DFT results

Crystal; Space group; Case; Functional; Result
tetragonal Y4As3S; I4/mmm; -; DFT (r2SCAN); "energy above the convex hull 0.0 meV per atom; cohesive energy per atom 5.48 eV/atom; Fermi-level density of states 0.21 per eV per atom; bare Sommerfeld coefficient 3.92 mJ/(mol K²); ρ_calc 5.34 g/cm3"
orthorhombic Sn3HfO8; Pmmm; -; DFT (r2SCAN); "lowest zone-centre optic mode frequency (negative when imaginary) 64.24 cm⁻¹; mean coefficient of linear thermal expansion at T = 300 K 2.859 10⁻⁶/K; mean Gruneisen parameter ⟨γ⟩ (300 K) 0.715; Cp at 300 K 223.3 J/(mol K); entropy at 298.15 K 217.9 J/(mol K)"
cubic AlScSr2O6; Fm-3m; -; PET-OMAD-S (machine-learned potential); "lowest zone-centre optic mode frequency (negative when imaginary) 60.86 cm⁻¹; mean coefficient of linear thermal expansion at T = 300 K 9.385 10⁻⁶/K; mean Gruneisen parameter ⟨γ⟩ (300 K) 1.461; Cp at 300 K 206.7 J/(mol K); entropy at 298.15 K 229.2 J/(mol K)"
trigonal SnPt2Te3; P-3m1; -; r2SCAN+rVV10; "energy above the convex hull 77 meV per atom; cohesive energy per atom 4.30 eV/atom; Fermi-level density of states 0.40 per eV per atom; bare Sommerfeld coefficient 5.70 mJ/(mol K²); ρ_calc 10.04 g/cm3; formation energy with SOC -0.400 eV/atom"
orthorhombic Ru2ScLiO6; Pmc2_1; -; PBEsol+DMFT; γ 31.68 mJ/(mol K²)
hexagonal Al3RuY8; P6_3mc; -; DFT (r2SCAN); "energy above the convex hull 2 meV per atom; cohesive energy per atom 4.52 eV/atom; Fermi-level density of states 0.80 per eV per atom; bare Sommerfeld coefficient 22.7 mJ/(mol K²); ρ_calc 4.68 g/cm3"
orthorhombic In2AlCo6Zr3; Immm; -; PBEsol+DMFT; γ 86.40 mJ/(mol K²)
Cr2Al; I4/mmm; -; DFT (r2SCAN); "vibrational entropy S_vib at T = 50 K 1.5 J/(mol K); vibrational entropy S_vib at T = 100 K 12.0 J/(mol K); vibrational entropy S_vib at T = 200 K 42.0 J/(mol K); vibrational entropy S_vib at T = 298 K 66.6 J/(mol K); vibrational entropy S_vib at T = 600 K 115.2 J/(mol K); vibrational entropy S_vib at T = 1000 K 152.4 J/(mol K)"
triclinic BaMoB2O6; P-1; -; r2SCAN+U; "vibrational entropy S_vib at T = 50 K 19 J/(mol K); vibrational entropy S_vib at T = 100 K 56 J/(mol K); vibrational entropy S_vib at T = 200 K 127 J/(mol K); vibrational entropy S_vib at T = 298 K 185 J/(mol K); vibrational entropy S_vib at T = 600 K 317 J/(mol K); vibrational entropy S_vib at T = 1000 K 432 J/(mol K)"
orthorhombic CdDyCsSe3; Cmcm; -; r2SCAN+rVV10; "heat capacity at constant volume (50 K) 75.0 J/(mol K); heat capacity at constant volume (100 K) 118.8 J/(mol K); heat capacity at constant volume (200 K) 140.4 J/(mol K); heat capacity at constant volume (298 K) 145.2 J/(mol K); heat capacity at constant volume (600 K) 148.8 J/(mol K); heat capacity at constant volume (1000 K) 149.4 J/(mol K)"
cubic Ca16Si17N34; F-43m; -; DFT (r2SCAN); "energy above the convex hull 48 meV per atom; cohesive energy per atom 5.50 eV/atom; Fermi-level density of states 0.22 per eV per atom; bare Sommerfeld coefficient 34.2 mJ/(mol K²); ρ_calc 3.14 g/cm3"
tetragonal ZnNiCoV; P4mm; -; DFT (r2SCAN); "energy above the convex hull 54 meV per atom; cohesive energy per atom 4.03 eV/atom; Fermi-level density of states 0.67 per eV per atom; bare Sommerfeld coefficient 6.32 mJ/(mol K²); ρ_calc 8.20 g/cm3"
orthorhombic Sn2Rh2Hf; Pmmn; -; DFT (r2SCAN); "energy above the convex hull 21 meV per atom; cohesive energy per atom 5.45 eV/atom; Fermi-level density of states 0.41 per eV per atom; bare Sommerfeld coefficient 4.90 mJ/(mol K²); ρ_calc 10.65 g/cm3; formation energy with SOC -0.690 eV/atom"
trigonal Mn2SrCsI8; P-3; -; r2SCAN+U+rVV10; "energy above the convex hull 107 meV per atom; Fermi-level density of states 0.62 per eV per atom; bare Sommerfeld coefficient 17.5 mJ/(mol K²); ρ_calc 4.29 g/cm3; formation energy with SOC -1.116 eV/atom"
cubic Co4MgCa; F-43m; +1.5% [001] uniaxial strain; PBEsol+DMFT; γ 126.24 mJ/(mol K²)
TiIn; P4/mmm; on the lattice of TiAl; PBEsol+DMFT; γ 4.686 mJ/(mol K²)